Within r²SCAN with HSE06 band edges, a Mg-on-Sn antisite defect in dolomite-type MgSn(BO3)2 (growth conditions giving the lowest defect formation energy) (remark: further charges may be stable) is found to have a defect formation energy at the valence band maximum (q = -1) of 4.89 eV and a defect formation energy at the valence band maximum (q = -2) of 7.42 eV.
Within r²SCAN with HSE06 band edges, Bi vacancy in Sr2Bi2O2S3 in C2/m (in the growth that favours it most) (remark: further charges may be stable) is found to have a defect formation energy at the valence band maximum (q = +3) of 1.23 eV, a defect formation energy at the valence band maximum (q = +1) of 2.01 eV, a defect formation energy at the valence band maximum (q = 0) of 3.36 eV, a defect formation energy at the valence band maximum (q = -1) of 3.68 eV, a defect formation energy at the valence band maximum (q = -2) of 4.41 eV and a defect formation energy at the valence band maximum (q = -3) of 5.35 eV.
Within r²SCAN with HSE06 band edges, a Rb monovacancy in triclinic RbZn2(HPO4)(PO4) in P-1 (growth conditions giving the lowest defect formation energy) (remark: further charges may be stable) is found to have a defect formation energy at the valence band maximum (q = 0) of 1.68 eV and a defect formation energy at the valence band maximum (q = -1) of 3.31 eV.
Within r²SCAN with HSE06 band edges, interstitial O in BaY2O4 in Pnma (in the growth that favours it most) (remark: further charges may be stable) is found to have a defect formation energy at the valence band maximum (q = 0) of 1.49 eV, a defect formation energy at the valence band maximum (q = -1) of 4.11 eV and a defect formation energy at the valence band maximum (q = -2) of 6.83 eV.
H on O's site in cubic Y2O3 in Ia-3 (in the growth that favours it most) was studied in r²SCAN with HSE06 band edges, where its defect formation energy at the valence band maximum (q = +1) equals -3.98 eV, its defect formation energy at the valence band maximum (q = -1) equals 5.81 eV, its defect formation energy at the valence band maximum (q = -2) equals 11.54 eV and its defect formation energy at the valence band maximum (q = -3) equals 17.61 eV.
Interstitial Cu in tetragonal CuAlCl4 in P-42c (growth conditions giving the lowest defect formation energy) was studied in r²SCAN with HSE06 band edges, where its defect formation energy at the valence band maximum (q = +1) equals -0.21 eV, its defect formation energy at the valence band maximum (q = 0) equals 2.74 eV and its defect formation energy at the valence band maximum (q = -1) equals 5.33 eV.
An O monovacancy in triclinic C12H10Dy2O16 in P-1 (2i site, fractional coordinates 0.02, 0.82, 0.51, in equilibrium with the competing phases the host would decompose into) was studied in r²SCAN+rVV10 with HSE06 band edges, where its defect formation energy at the valence band maximum (q = +2) equals -2.53 eV, its defect formation energy at the valence band maximum (q = +1) equals 0.40 eV and its defect formation energy at the valence band maximum (q = 0) equals 1.54 eV.
Within r²SCAN with HSE06 band edges, an interstitial H atom in triclinic Ba8Al10O5(BO3)12 in P-1 (growth conditions giving the lowest defect formation energy) is found to have a defect formation energy at the valence band maximum (q = +1) of -2.01 eV and a defect formation energy at the valence band maximum (q = -1) of 5.76 eV.